NaGaGeO4 (space group #82) by r²SCAN -> density 3.82 g/cm³, energy above competing phases 13 meV/atom, cohesive energy 4.71 eV/atom
Rb2CdPdCl6 (space group #225) by r2SCAN+rVV10 -> density 3.82 g/cm³, cohesive energy 3.10 eV/atom
Bi2Te3 (space group Pnma) by GGA-PBE -> density 7.02 g/cm³, energy above competing phases 48 meV/atom, cohesive energy 2.65 eV/atom [experiment: Bi2Te3 (R-3m): cohesive energy = 2.34 eV per atom (heats of formation); Bi2Te3 (tetradymite, R-3m): density = 7.7 g/cm³]
AgPdSn2 (space group #164) by GGA-PBEsol -> density 8.936 g/cm³, mean distance to the nearest neighbour 2.738 Å, lattice constant a 4.168 Å, lattice constant c 5.578 Å, mean distance from the Pd site to its 8 nearest neighbours 2.738 Å
MgNbRh2 (space group #225) by r²SCAN -> density 8.76 g/cm³, cohesive energy 5.29 eV/atom, states at Fermi level 0.77 per eV per atom
SmBiV2O8 (space group #119) by GGA-PBEsol -> density 5.80 g/cm³
RbSi2BO6 (space group #9) by GGA-PBE -> density 3.06 g/cm³, energy above competing phases 21 meV/atom, cohesive energy 6.06 eV/atom
K2HfI6 (space group P-3m1) by r²SCAN -> density 4.20 g/cm³, cohesive energy 3.06 eV/atom
Ni7Pt5Ge6 (space group #38), spin-unpolarized by r²SCAN -> density 12.65 g/cm³, cohesive energy 5.00 eV/atom, states at Fermi level 0.26 per eV per atom
Y2FeIr3 (space group P63/mmc) by r²SCAN -> density 12.78 g/cm³, energy above competing phases 28 meV/atom, cohesive energy 6.46 eV/atom, states at Fermi level 0.60 per eV per atom
Cs2AgPdI5 (space group #38) by r2SCAN+rVV10 -> density 5.05 g/cm³, cohesive energy 2.76 eV/atom
NaAl(SO4)2 (space group R-3) by r²SCAN -> density 2.88 g/cm³, energy above competing phases 21 meV/atom, cohesive energy 4.77 eV/atom [experiment: NaAl(SO4)2 (phase not stated): density = 2.85 g/cm³]
CaIrGe2 (space group #63) by r²SCAN -> density 7.83 g/cm³, cohesive energy 4.89 eV/atom, states at Fermi level 0.415 per eV per atom
Sr2Y2CuGa3 (space group #25) by r²SCAN -> density 4.82 g/cm³, energy above competing phases 86 meV/atom, cohesive energy 3.48 eV/atom, states at Fermi level 0.63 per eV per atom
Fe3CoBe2 (space group #42) by r²SCAN -> density 6.76 g/cm³, energy above competing phases 119 meV/atom, cohesive energy 4.47 eV/atom, states at Fermi level 0.45 per eV per atom
Y3Ni2Ge3Si (space group Cm) by r²SCAN -> density 6.28 g/cm³, energy above competing phases 41 meV/atom, cohesive energy 5.05 eV/atom, states at Fermi level 0.44 per eV per atom
VBr3 (space group #15) by r2SCAN+U+rVV10 -> density 4.27 g/cm³, energy above competing phases 30 meV/atom [experiment: VBr3 (BiI3 type, R-3): density = 4.2 g/cm³ (298 K, pycnometer)]
LiCrGe2O6 (space group C2/c) by r2SCAN+U -> density 4.47 g/cm³, energy above competing phases 43 meV/atom
NaInTe2 (space group #33) by r2SCAN+rVV10 -> density 4.31 g/cm³, energy above competing phases 29 meV/atom, cohesive energy 2.90 eV/atom
Li10PbSi2O10 (space group #12) by r²SCAN -> density 3.61 g/cm³, energy above competing phases 1 meV/atom, cohesive energy 4.81 eV/atom
PaRh2Ga (space group #194) by r²SCAN -> density 11.84 g/cm³, energy above competing phases 28 meV/atom, cohesive energy 5.89 eV/atom, states at Fermi level 0.71 per eV per atom
Zr7Ge2As2Te6 (space group #166) by GGA-PBE -> density 6.35 g/cm³, energy above competing phases 25 meV/atom, cohesive energy 5.12 eV/atom, states at Fermi level 0.36 per eV per atom
Na3Fe2SbO6 (space group #12) by GGA-PBE -> density 4.72 g/cm³, energy above competing phases 75 meV/atom, cohesive energy 4.25 eV/atom, states at Fermi level 0.27 per eV per atom
ordered RbIn0.5Al0.5F3 (space group #225) by r2SCAN+rVV10 -> density 4.21 g/cm³, energy above competing phases 59 meV/atom, cohesive energy 4.51 eV/atom